{"compound": "phenacite-type Ge₃N₄", "system": "temperature: 300, mass of: Ge, mass: 28.1", "method": "Boltzmann equation in r2SCAN, with Ge's mass set to 28.1", "κ_l,avg (300 K, BTE, r2SCAN, mass of one element modified) [W m⁻¹ K⁻¹]": 79.10, "largest principal value of the r2SCAN BTE lattice thermal conductivity tensor at 300 K with the mass of one element artificially altered [W m⁻¹ K⁻¹]": 135.78, "smallest principal component of the lattice thermal conductivity tensor at 300 K from the Boltzmann transport equation with r²SCAN and a modified mass for one element [W m⁻¹ K⁻¹]": 50.76, "lattice thermal conductivity anisotropy κ_max/κ_min at 300 K with one element's mass changed (BTE, r2SCAN)": 2.68, "κ_lat (avg., isotopically pure, 300 K, r2SCAN-BTE, mass of one element modified) [W m⁻¹ K⁻¹]": 84.19, "average phonon linewidth-to-frequency ratio at 300 K from the r2SCAN Boltzmann transport equation with the mass of one element modified [%]": 0.37}
{"compound": "monoclinic SrLu₃AlSiO₉", "space_group": "P2₁/c", "system": "temperature: 300, mass of: Sr, mass: 40.0", "method": "Boltzmann equation in r2SCAN, with Sr's mass set to 40", "κ_l,avg (300 K, BTE, r2SCAN, mass of one element modified) [W m⁻¹ K⁻¹]": 1.74, "largest principal value of the r2SCAN BTE lattice thermal conductivity tensor at 300 K with the mass of one element artificially altered [W m⁻¹ K⁻¹]": 1.88, "smallest principal component of the lattice thermal conductivity tensor at 300 K from the Boltzmann transport equation with r²SCAN and a modified mass for one element [W m⁻¹ K⁻¹]": 1.47, "lattice thermal conductivity anisotropy κ_max/κ_min at 300 K with one element's mass changed (BTE, r2SCAN)": 1.28, "κ_lat (avg., isotopically pure, 300 K, r2SCAN-BTE, mass of one element modified) [W m⁻¹ K⁻¹]": 1.74, "average phonon linewidth-to-frequency ratio at 300 K from the r2SCAN Boltzmann transport equation with the mass of one element modified [%]": 2.80}